Calculated properties

DFT-r2SCAN run on tetragonal WNi4Pd3 (I4/mmm, no. 139) finished: absorption of a small sphere in water (400 to 700 nm) = 10 μm²/μm³, absorption of a small sphere in water (700 to 1350 nm) = 2.8 μm²/μm³
r2SCAN+rVV10 run on tetragonal Sr4YTe5 (I4/m, no. 87) finished: absorption of a small sphere in water (400 to 700 nm) = 1.8 μm²/μm³, absorption of a small sphere in water (700 to 1350 nm) = 7.1 μm²/μm³
DFT-r2SCAN run on monoclinic Cu2CoTe3 (C2/m, no. 12) finished: absorption of a small sphere in water (400 to 700 nm) = 22 μm²/μm³, absorption of a small sphere in water (700 to 1350 nm) = 7.0 μm²/μm³
DFT-r2SCAN run on orthorhombic TiRuPtCu (Pmmm, no. 47) finished: absorption of a small sphere in water (400 to 700 nm) = 7.4 μm²/μm³, absorption of a small sphere in water (700 to 1350 nm) = 2.9 μm²/μm³
DFT-r2SCAN run on hexagonal Y2Au3Al6 (P-62m, no. 189) finished: absorption of a small sphere in water (400 to 700 nm) = 14 μm²/μm³, absorption of a small sphere in water (700 to 1350 nm) = 6.3 μm²/μm³
DFT-r2SCAN run on Mg2AgIn3 (Pmm2) finished: absorption of a small sphere in water (400 to 700 nm) = 7.4 μm²/μm³, absorption of a small sphere in water (700 to 1350 nm) = 1.6 μm²/μm³
DFT-r2SCAN run on monoclinic Sr3Au2P4 (C2/m, no. 12) finished: absorption of a small sphere in water (400 to 700 nm) = 15 μm²/μm³, absorption of a small sphere in water (700 to 1350 nm) = 6.3 μm²/μm³
DFT-r2SCAN run on orthorhombic Ba2PtAu (Amm2, no. 38) finished: absorption of a small sphere in water (400 to 700 nm) = 16 μm²/μm³, absorption of a small sphere in water (700 to 1350 nm) = 10 μm²/μm³
DFT-r2SCAN run on tetragonal Mg12AuIn3 (P4/mmm, no. 123) finished: absorption of a small sphere in water (400 to 700 nm) = 8.2 μm²/μm³, absorption of a small sphere in water (700 to 1350 nm) = 1.7 μm²/μm³
DFT-r2SCAN run on hexagonal MgCo6P4 (P-6m2, no. 187) finished: absorption of a small sphere in water (400 to 700 nm) = 14 μm²/μm³, absorption of a small sphere in water (700 to 1350 nm) = 4.7 μm²/μm³
DFT-r2SCAN run on orthorhombic BaNi2Al3 (Cmcm, no. 63) finished: absorption of a small sphere in water (400 to 700 nm) = 17 μm²/μm³, absorption of a small sphere in water (700 to 1350 nm) = 6.3 μm²/μm³
DFT-r2SCAN run on W3GaAl3Ge2 (C2) finished: absorption of a small sphere in water (400 to 700 nm) = 9.1 μm²/μm³, absorption of a small sphere in water (700 to 1350 nm) = 4.3 μm²/μm³
DFT-r2SCAN run on Y3MgAg2 (P4/mmm) finished: absorption of a small sphere in water (400 to 700 nm) = 28 μm²/μm³, absorption of a small sphere in water (700 to 1350 nm) = 8.1 μm²/μm³
DFT-r2SCAN run on Ag6Zn7 (R-3m) finished: absorption of a small sphere in water (400 to 700 nm) = 11 μm²/μm³, absorption of a small sphere in water (700 to 1350 nm) = 3.3 μm²/μm³
DFT-r2SCAN run on tetragonal Zr2FeGe2 (P4/mbm, no. 127) finished: absorption of a small sphere in water (400 to 700 nm) = 13 μm²/μm³, absorption of a small sphere in water (700 to 1350 nm) = 5.6 μm²/μm³
DFT-r2SCAN run on TiTaSn (I4/mmm) finished: absorption of a small sphere in water (400 to 700 nm) = 14 μm²/μm³, absorption of a small sphere in water (700 to 1350 nm) = 5.3 μm²/μm³
DFT-r2SCAN run on monoclinic Ti3Ta2NbC6 (C2/m, no. 12) finished: absorption of a small sphere in water (400 to 700 nm) = 11 μm²/μm³, absorption of a small sphere in water (700 to 1350 nm) = 12 μm²/μm³
DFT-r2SCAN run on rhombohedral Au5Zn5Al2 (R-3m, no. 166) finished: absorption of a small sphere in water (400 to 700 nm) = 11 μm²/μm³, absorption of a small sphere in water (700 to 1350 nm) = 2.7 μm²/μm³
DFT-r2SCAN run on orthorhombic SrCaCuGeSi2 (Fmmm, no. 69) finished: absorption of a small sphere in water (400 to 700 nm) = 10 μm²/μm³, absorption of a small sphere in water (700 to 1350 nm) = 5.0 μm²/μm³
DFT-r2SCAN run on tetragonal SrAgGa3 (I4mm, no. 107) finished: absorption of a small sphere in water (400 to 700 nm) = 17 μm²/μm³, absorption of a small sphere in water (700 to 1350 nm) = 5.4 μm²/μm³
DFT-r2SCAN run on cubic Ag6InO8Cl (Fm-3m, no. 225) finished: absorption of a small sphere in water (400 to 700 nm) = 16 μm²/μm³, absorption of a small sphere in water (700 to 1350 nm) = 14 μm²/μm³
DFT-r2SCAN run on orthorhombic Ba2Zn3 (Cmcm, no. 63) finished: absorption of a small sphere in water (400 to 700 nm) = 41 μm²/μm³, absorption of a small sphere in water (700 to 1350 nm) = 5.2 μm²/μm³
DFT-r2SCAN run on orthorhombic YMnC2 (Amm2, no. 38) finished: absorption of a small sphere in water (400 to 700 nm) = 15 μm²/μm³, absorption of a small sphere in water (700 to 1350 nm) = 4.5 μm²/μm³
DFT-r2SCAN run on trigonal Ta3MoGa2C2 (P3m1, no. 156) finished: absorption of a small sphere in water (400 to 700 nm) = 13 μm²/μm³, absorption of a small sphere in water (700 to 1350 nm) = 5.1 μm²/μm³